First-principles data

## NdMnO3 (neodymium manganite) in Pm-3m, #221
PBEsol results
remark: not the ground state
conventional cell volume: 54.34 Å³
number of formula units Z: 1
volume per atom: 10.87 Å³

## Zr4BN in Imma, #74
PBEsol results
cell volume (24 atoms): 410.2 Å³
volume per atom: 17.09 Å³

## tetragonal lithium lutetium fluoride
r²SCAN+SOC results
unit cell volume (24 atoms): 274.2 Å³
volume per atom: 11.43 Å³

## Cd3Mg2STe4 in R3m
PBEsol results
unit cell volume (hexagonal axes): 951.0 Å³
number of formula units Z: 3

## Al4Ni5Ta in P4/mmm, #123
PET-OMat-S (machine-learned potential) results
volume of the conventional unit cell (Z = 1): 124.6 Å³

## Zn2PdLaSi in Imm2, #44
r2SCAN results
cell volume: 188.2 Å³
number of formula units Z: 2

## Zr4CO in P2/m, #10
HSE06 results
unit-cell volume (6 atoms): 99.14 Å³

## CdGa2O4 in P-42m
HSE06 results
cell volume: 99.61 Å³
number of formula units Z: 1

## K5TlCO3Se3 in P-1, #2
r2SCAN results
cell volume V (Z = 2): 626.6 Å³

## Au2ZnSiS4 in I-42m
r2SCAN results
conventional cell volume (16 atoms): 327.1 Å³

## Cd2HgS2Se in P3m1, #156
RPBE results
unit cell volume (Z = 1): 172.5 Å³

## BaGe2O5 in C2/c
r2SCAN results
unit cell volume (Z = 12): 1603 Å³

## SnSO4 (stannous sulfate) in Pnma, #62
r2SCAN results
unit-cell volume (Z = 4): 357.6 Å³

## CdCa4O5 in C2/m, #12
r2SCAN results
volume of the conventional unit cell (Z = 2): 271.8 Å³

## BiSm3O6 in R-3, #148
r2SCAN results
volume of the unit cell (hexagonal axes): 994.2 Å³
number of formula units Z: 6
volume per atom: 16.57 Å³

## LiCa7Mg16F48 in C2
r2SCAN results
cell volume (Z = 2): 1853 Å³

## AgInSe2 in I4/mcm
PET-OMAD-S (machine-learned potential) results
conventional cell volume: 359.8 Å³
number of atoms in the cell: 16

## AlSn2MgCa in I-4m2, #119
r2SCAN results
conventional cell volume: 258.4 Å³
number of formula units Z: 2

## Tl2CaTe2 in R-3m
r²SCAN+rVV10 results
unit cell volume (hexagonal axes): 511.5 Å³
number of atoms in the cell: 15

## AlMn2 in I4/mmm, #139
MACE-MPA-0 (machine-learned potential) results
unit cell volume (Z = 2): 70.02 Å³
volume per atom: 11.67 Å³

## GaBP2 in P3m1, #156
r2SCAN results
volume of the unit cell: 63.04 Å³
number of atoms in the cell: 4

## Mn2MgBa3O6 in C2, #5
r2SCAN results
unit cell volume (Z = 2): 409.9 Å³

## LaPd2As2 in I4/mmm
RPBE results
volume of the unit cell (10 atoms): 204.5 Å³

## LiCrTi2N4 in Imma
r2SCAN results
cell volume: 290.9 Å³
number of atoms in the cell: 32
volume per atom: 9.090 Å³

## MoSSe in P3m1
PBE+D3(BJ) results
volume of the unit cell (Z = 4): 221.5 Å³
volume per atom: 18.46 Å³

## CrF2 in P21/c
PBEsol results
volume of the unit cell (6 atoms): 77.76 Å³

## PbGeSe2 in P-6m2, #187
rVV10 results
cell volume: 275.7 Å³
number of atoms in the cell: 8
volume per atom: 34.46 Å³

## ordered Cs0.5Rb1.5Se in P-4m2, #115
B3PW91 results
volume of the conventional unit cell (6 atoms): 277.2 Å³

## Rb9Ni8O17 in P1
r²SCAN+U results
volume of the unit cell (Z = 1): 664.0 Å³
volume per atom: 19.53 Å³

## Zn2PI in P3m1, #156
PBEsol+D3(BJ) results
unit cell volume (Z = 1): 95.38 Å³

## PbCdPF in P4/nmm
LDA results
unit cell volume (Z = 2): 150.2 Å³
volume per atom: 18.78 Å³

## Zn3BeSe4 in I-42m, #121
r2SCAN results
cell volume V (Z = 2): 337.6 Å³